| Crystal | Space group | Case | Theory | Result |
|---|---|---|---|---|
| tetragonal MoZrScO6 | #102 | 600 K | r2SCAN+U | lattice thermal conductivity 3.2 W/m·K; isotopically pure lattice thermal conductivity 3.3 W/m·K; polycrystalline lattice thermal conductivity (100 nm grain size) 2.9 W/m·K; lattice thermal diffusivity 1.0 mm²/s; CV 3.19 MJ/(m³ K); heat-capacity-weighted mean anharmonic linewidth relative to frequency (%) 7.3 |
| monoclinic GdBa2Cl7 | #14 | 300 K | r2SCAN+rVV10 | lattice thermal conductivity 0.66 W/m·K; isotopically pure lattice thermal conductivity 0.66 W/m·K; polycrystalline lattice thermal conductivity (100 nm grain size) 0.59 W/m·K; lattice thermal diffusivity 0.46 mm²/s; CV 1.43 MJ/(m³ K); heat-capacity-weighted mean anharmonic linewidth relative to frequency (%) 5.8 |
| monoclinic Sc4GeTe4 | #12 | 600 K | r2SCAN+rVV10 | lattice thermal conductivity 2.6 W/m·K; isotopically pure lattice thermal conductivity 2.6 W/m·K; polycrystalline lattice thermal conductivity (100 nm grain size) 1.8 W/m·K; lattice thermal diffusivity 1.7 mm²/s; CV 1.54 MJ/(m³ K); heat-capacity-weighted mean anharmonic linewidth relative to frequency (%) 2.5 |
| orthorhombic BeZnSe2 | #31 | 600 K | r2SCAN meta-GGA | lattice thermal conductivity 7.9 W/m·K; isotopically pure lattice thermal conductivity 8.1 W/m·K; polycrystalline lattice thermal conductivity (100 nm grain size) 4.4 W/m·K; lattice thermal diffusivity 3.9 mm²/s; CV 2.02 MJ/(m³ K); heat-capacity-weighted mean anharmonic linewidth relative to frequency (%) 1.8 |
| Ga3AsSe3 | Cm | at 600 K | r2SCAN+rVV10 | κph ∥ a 2.9 W/m·K; lattice thermal conductivity along the b axis 5.2 W/m·K; κph ∥ c 2.7 W/m·K |
| Cu2MgSiSe3S | Cm | at 300 K | r2SCAN meta-GGA | lattice thermal conductivity 4.6 W/m·K; isotopically pure lattice thermal conductivity 4.6 W/m·K; polycrystalline lattice thermal conductivity (100 nm grain size) 2.1 W/m·K; lattice thermal diffusivity 2.6 mm²/s; CV 1.79 MJ/(m³ K); heat-capacity-weighted mean anharmonic linewidth relative to frequency (%) 2.5 |
| monoclinic ScCsGeS3 | #11 | 600 K | r2SCAN+rVV10 | κph ∥ a 0.59 W/m·K; lattice thermal conductivity along the b axis 1.6 W/m·K; κph ∥ c 0.65 W/m·K |
| edgarbaileyite (Hg6Si2O7) | - | 300 K | r2SCAN meta-GGA | lattice thermal conductivity 1.5 W/m·K; isotopically pure lattice thermal conductivity 1.5 W/m·K; polycrystalline lattice thermal conductivity (100 nm grain size) 1.3 W/m·K; lattice thermal diffusivity 0.81 mm²/s; CV 1.91 MJ/(m³ K); heat-capacity-weighted mean anharmonic linewidth relative to frequency (%) 4.3 |
| double perovskite MoNiBa2O6 | - | 600 K | r2SCAN+U | lattice thermal conductivity 3.3 W/m·K; isotopically pure lattice thermal conductivity 3.3 W/m·K; polycrystalline lattice thermal conductivity (100 nm grain size) 2.6 W/m·K; lattice thermal diffusivity 1.1 mm²/s; CV 2.97 MJ/(m³ K); heat-capacity-weighted mean anharmonic linewidth relative to frequency (%) 3.5 |
| orthorhombic SnRhCuS4 | #74 | 300 K | r2SCAN meta-GGA | κph ∥ a 7.9 W/m·K; lattice thermal conductivity along the b axis 7.3 W/m·K; κph ∥ c 7.3 W/m·K |
| tetragonal InZn2AgTe4 | #121 | 300 K | r2SCAN+rVV10 | κph ∥ a 3.7 W/m·K; lattice thermal conductivity along the b axis 3.7 W/m·K; κph ∥ c 3.3 W/m·K |
| hexagonal Ag2Ba2AsP | #187 | 600 K | r2SCAN+rVV10 | lattice thermal conductivity 1.5 W/m·K; isotopically pure lattice thermal conductivity 1.5 W/m·K; polycrystalline lattice thermal conductivity (100 nm grain size) 1.2 W/m·K; lattice thermal diffusivity 0.95 mm²/s; CV 1.55 MJ/(m³ K); heat-capacity-weighted mean anharmonic linewidth relative to frequency (%) 3.7 |
| tetragonal Ni2KRb2F7 | #139 | 300 K | r2SCAN+U | lattice thermal conductivity 2.6 W/m·K; isotopically pure lattice thermal conductivity 2.6 W/m·K; polycrystalline lattice thermal conductivity (100 nm grain size) 2.0 W/m·K; lattice thermal diffusivity 1.0 mm²/s; CV 2.50 MJ/(m³ K); heat-capacity-weighted mean anharmonic linewidth relative to frequency (%) 3.8 |
| trigonal ScMgRbCl6 | #163 | 300 K | r2SCAN+rVV10 | lattice thermal conductivity 0.80 W/m·K; isotopically pure lattice thermal conductivity 0.81 W/m·K; polycrystalline lattice thermal conductivity (100 nm grain size) 0.73 W/m·K; lattice thermal diffusivity 0.60 mm²/s; CV 1.33 MJ/(m³ K); heat-capacity-weighted mean anharmonic linewidth relative to frequency (%) 6.4 |
| NaScS2 | R-3m | at 300 K | r2SCAN meta-GGA | κph ∥ a 8.1 W/m·K; lattice thermal conductivity along the b axis 8.1 W/m·K; κph ∥ c 3.2 W/m·K |
| stetindite (cerium(IV) orthosilicate) | - | 600 K | r2SCAN meta-GGA | κph ∥ a 5.1 W/m·K; lattice thermal conductivity along the b axis 5.1 W/m·K; κph ∥ c 6.4 W/m·K |
| monoclinic PtCuBa3O6 | #15 | 600 K | r2SCAN meta-GGA | lattice thermal conductivity 2.5 W/m·K; isotopically pure lattice thermal conductivity 2.5 W/m·K; polycrystalline lattice thermal conductivity (100 nm grain size) 2.0 W/m·K; lattice thermal diffusivity 0.98 mm²/s; CV 2.51 MJ/(m³ K); heat-capacity-weighted mean anharmonic linewidth relative to frequency (%) 3.8 |
| monoclinic SnZr2Ca3N6 | #12 | 300 K | r2SCAN meta-GGA | κph ∥ a 9.0 W/m·K; lattice thermal conductivity along the b axis 8.3 W/m·K; κph ∥ c 7.4 W/m·K |
| monoclinic CrTeSe4 | #12 | 600 K | r2SCAN+rVV10 | lattice thermal conductivity 4.1 W/m·K; isotopically pure lattice thermal conductivity 4.2 W/m·K; polycrystalline lattice thermal conductivity (100 nm grain size) 3.0 W/m·K; lattice thermal diffusivity 2.4 mm²/s; CV 1.69 MJ/(m³ K); heat-capacity-weighted mean anharmonic linewidth relative to frequency (%) 2.3 |
| orthorhombic Ga5As3Se3 | #25 | 300 K | r2SCAN+rVV10 | κph ∥ a 15 W/m·K; lattice thermal conductivity along the b axis 6.4 W/m·K; κph ∥ c 8.6 W/m·K |
| trigonal erbium oxysulphide | #164 | 600 K | r2SCAN meta-GGA | lattice thermal conductivity 7.3 W/m·K; isotopically pure lattice thermal conductivity 7.4 W/m·K; polycrystalline lattice thermal conductivity (100 nm grain size) 5.0 W/m·K; lattice thermal diffusivity 2.9 mm²/s; CV 2.50 MJ/(m³ K); heat-capacity-weighted mean anharmonic linewidth relative to frequency (%) 2.5 |
| orthorhombic WCrO4 | #65 | 600 K | r2SCAN+U | κph ∥ a 13 W/m·K; lattice thermal conductivity along the b axis 12 W/m·K; κph ∥ c 26 W/m·K |
| rhombohedral tin niobate | #160 | 300 K | r2SCAN meta-GGA | κph ∥ a 1.2 W/m·K; lattice thermal conductivity along the b axis 1.2 W/m·K; κph ∥ c 1.0 W/m·K |
| tetragonal Zn3Mg2SeS4 | #119 | 600 K | r2SCAN meta-GGA | κph ∥ a 6.8 W/m·K; lattice thermal conductivity along the b axis 6.8 W/m·K; κph ∥ c 3.9 W/m·K |